Calculated properties

With r2SCAN, we obtain for scheelite-type barium tungsten oxide a unit cell volume (24 atoms) of 404.6 Å³. Calculations on orthorhombic MnPt₃Fe₄ [Pmmm, orthorhombic] with MACE-MPA-0 (machine-learned potential) yield a cell volume of 109.6 Å³ and a number of atoms in the cell of 8. With r2SCAN, we obtain for Mn2Ir [I4/mmm] a unit cell volume of 84.78 Å³, a number of atoms in the cell of 6 and a volume per atom of 14.13 Å³. With r2SCAN, we obtain for hexagonal Ti₃N [P6₃/mmc, hexagonal] a cell volume V of 108.9 Å³ and a number of atoms in the cell of 8. With r²SCAN+rVV10, we obtain for tetragonal Nb₂TaTiGe₂ [P4mm, tetragonal] a volume of the conventional unit cell (6 atoms) of 101.2 Å³. Calculations on triclinic Al₁₁W₄ [P1̄, triclinic] with r2SCAN yield a unit-cell volume of 236.1 Å³, a number of atoms in the cell of 15 and a volume per atom of 15.74 Å³. Calculations on tetragonal CuSrGe₃ [I4mm, tetragonal] with r2SCAN yield a unit-cell volume of 199.5 Å³ and a number of formula units Z of 2. Calculations on cubic lanthanum gallium oxide (LaGaO₃) [Pm3̄m, cubic] with SevenNet-l3i5 (machine-learned potential) yield a unit cell volume of 59.88 Å³, a number of atoms in the cell of 5 and a volume per atom of 11.98 Å³. Calculations on tetragonal Al₂Co₃Nb [P4/mmm, tetragonal] with MACE-MPA-0 (machine-learned potential) yield a conventional cell volume (Z = 1) of 75.53 Å³. With r2SCAN, we obtain for monoclinic VS₂H [Pm, monoclinic] a unit cell volume of 128.2 Å³, a number of formula units Z of 2 and a volume per atom of 16.03 Å³. Calculations on monoclinic BiLuYb₂O₆ [P2₁/c, monoclinic] with r2SCAN yield a conventional cell volume (Z = 2) of 283.2 Å³. Calculations on orthorhombic GaAgNi₄ [Cmmm, orthorhombic] with GAM yield a unit-cell volume (12 atoms) of 152.2 Å³. Calculations on SnTeSe [Pnma] with r²SCAN+rVV10 yield a unit-cell volume of 382.6 Å³, a number of atoms in the cell of 12 and a volume per atom of 31.88 Å³. With vdW-DF2, we obtain for rhombohedral Mg₃CaGe₈ [R3̄m, rhombohedral] a volume of the unit cell (hexagonal axes) of 875.9 Å³ and a number of atoms in the cell of 36. With r²SCAN+rVV10, we obtain for tetragonal CuTa₅ [P4/mmm, tetragonal] a unit cell volume (6 atoms) of 100.9 Å³. With PET-OMAD-S (machine-learned potential), we obtain for orthorhombic AlTaZr [Imma, orthorhombic] a cell volume V (12 atoms) of 224.8 Å³. Calculations on LiHfRhPb [F-43m] with MS2 yield a unit cell volume of 269.4 Å³ and a number of atoms in the cell of 16. With HSE06+D3, we obtain for rhombohedral Hg₅Bi₂Si₄F₃₆ [R3̄, rhombohedral] a cell volume (hexagonal axes) of 1896 Å³ and a number of formula units Z of 3. Calculations on tetragonal Fe₂SrS₄ [I4/m, tetragonal] with HSE03 yield a cell volume (Z = 2) of 333.4 Å³. With PET-OMat-S (machine-learned potential), we obtain for RbCrSe2O8 [P-3] a unit cell volume of 197.1 Å³ and a number of formula units Z of 1. Calculations on Cs3Fe2Br8 [C2/m] with r²SCAN+U+rVV10 yield a volume of the conventional unit cell of 964.9 Å³ and a number of atoms in the cell of 26. With MACE-MPA-0+D3(BJ) (machine-learned potential), we obtain for HfSiO4 [I41/amd] a conventional cell volume (Z = 4) of 260.4 Å³. With MS2, we obtain for cubic AlIrBe₄ [F4̄3m, cubic] a cell volume of 226.7 Å³, a number of atoms in the cell of 24 and a volume per atom of 9.447 Å³. With PBEsol, we obtain for cubic BiGa₂₇As₂₆ [F4̄3m, cubic] a volume of the unit cell of 4955 Å³, a number of formula units Z of 4 and a volume per atom of 22.94 Å³.